Computed values

- BiTeF (space group P6₃mc, no. 186), +2% biaxial strain in the (0001) plane: HSE06 hybrid DFT V/N 28.9 A^3/atom
- NaTlAgCl₃ (space group P2₁/m, no. 11): r²SCAN+rVV10 V_zz(Na) 0.28 ×10²¹ V/m², asymmetry parameter of the electric field gradient at Na 0.56, magnitude of e²qQ/h at the Na site 0.701 MHz, highest NQR transition frequency for Na 0.368 MHz, V_zz(Tl) 6.05 ×10²¹ V/m², asymmetry parameter of the electric field gradient at Tl 0.47
- Ca₆PoSe₅ (space group C2/m, no. 12): r²SCAN+rVV10 effective mass of holes in a direction inclined at 13° to [101] 0.46 mₑ, m*_h,b 0.85 mₑ, effective mass of holes in a direction inclined at 12° to [10−1] 0.89 mₑ
- AgAl4 (space group R-3m): r2SCAN meta-GGA min. optical phonon freq. at Γ (imag. as negative) 73.62 cm⁻¹
- Rb₂GeAs₂ (space group Ibam, no. 72), neutral missing Rb atom (v_{Rb}), 30-atom cell, from the pure elements: r²SCAN+D3(BJ) (remark: doubtful: it includes the strain energy of another functional's geometry) defect formation enthalpy ΔH_f 2.31 eV
- MgAg₄Zn₃ (space group Pmm2, no. 25): r2SCAN meta-GGA formation energy -0.04 eV per atom
- TlW(PO₄)₂ (space group P-1, no. 2): r²SCAN+U energy above the convex hull 9 meV/atom, mass per unit volume 5.41 g/cm³
- CrB₃ (space group R-3m, no. 166): r2SCAN meta-GGA mean density of states in a window of roughly ±0.2 eV centred on E_F 0.343 states/eV per atom
- Sc₆Bi₃Sb₂Te (space group C2/m, no. 12), 121Sb Mössbauer effect: r²SCAN+rVV10 chemical isomer shift of antimony with respect to InSb 1.46 mm/s, signed quadrupole coupling constant (QCC) of Sb 0.20 mm/s, V_zz(Sb) -0.47 ×10²¹ V/m², asymmetry parameter of the electric field gradient at Sb 0.29
- NaSbSe2 (space group R-3m), +0.75% biaxial strain in the (11-20) plane: r2SCAN meta-GGA (remark: without LO-TO splitting) top zone-centre optical mode 191 cm⁻¹
- Sc2BiSb (space group P63/mmc): r²SCAN+rVV10 elastic stiffness C11 109 GPa, elastic stiffness C12 43.7 GPa, elastic stiffness C13 51.1 GPa, elastic stiffness C33 115 GPa, elastic stiffness C44 59.0 GPa
- Li₂HoBiS₄ (space group P2/m, no. 10): r2SCAN meta-GGA effective electron mass in the b direction 0.22 mₑ, effective electron mass in the c direction 0.46 mₑ, m_e* (⊥ bc) 21 mₑ
- Ra2UO3N (space group Immm): r2SCAN meta-GGA (remark: One compound that might be among its lowest competing phases, Ra17U11O42 (structure by analogy, space group P-1, with 70 atoms in its primitive cell), went uncalculated, so the energy above the hull may be too low) energy above the convex hull 0.0 meV/atom
- NiMnS4 (space group C2/m), at 300 K: r²SCAN+rVV10 median speed of heat-carrying phonons along the lowest-κ direction 0.89 km/s, κ-weighted median phonon lifetime for transport along the least conductive direction 37 ps
- MgIr2Sn2 (space group P-3m1): r2SCAN meta-GGA elastic stiffness C11 204 GPa, elastic stiffness C12 98.1 GPa, elastic stiffness C13 95.7 GPa, elastic stiffness C33 290 GPa, elastic stiffness C44 57.2 GPa, elastic stiffness C14 -3.6 GPa
- Sc2Pd2Ag (space group P4/mbm), neutral Sc-on-Ag antisite, 30-atom cell: DFT (PBEsol) mean density of states in a window of roughly ±0.4 eV centred on E_F 0.708 states/eV per atom